RuNi2Cu (P4/mmm), (110) surface, 3.6 Å film by r²SCAN => work function 4.91 eV
BaNd2Ti3O10 (P21/m) by r2SCAN+D4 (remark: it relaxed far from the starting structure) => formation energy -3.59 eV per atom
Pt$_{13}$Cu$_{19}$ (Fm$\bar{3}$m, No. 225) by r²SCAN => computed band gap 0.00 eV
Tm$_{2}$Te$_{3}$ (Fddd, No. 70) by r2SCAN+rVV10 => density 7.25 g/cm³, energy above competing phases -75 meV/atom
BaSr$_{2}$As$_{2}$ (P$\bar{3}$m1, No. 164), native As interstitial, at the defect's most favorable μ limit by r2SCAN+rVV10 with HSE06 band edges => formation energy with Fermi level in mid gap 2.28 eV
Zn$_{2}$(AsO$_{4}$)(OH) (P$\bar{1}$, No. 2) by HSE => electronic permittivity 3.00, refractive index 1.73, birefringence 0.059, reflectance below the gap 0.072, electronic polarisability 9.90 Å³ per formula unit; vs lab value: refractive index 1.771 (paradamite, at 589 nm); Zn2(AsO4)(OH) (adamite, Pnnm): size of the birefringence 0.049 (at 589 nm)
Co$_{8}$Zn (I4/mmm, No. 139) by r²SCAN => interband ε2 (3 eV) 15, interband ε2 (5 eV) 4.3
Ru$_{3}$Zn (P$\bar{6}$m2, No. 187) by HSE => lowest optical phonon at the zone centre (negative if imaginary) 97.46 cm⁻¹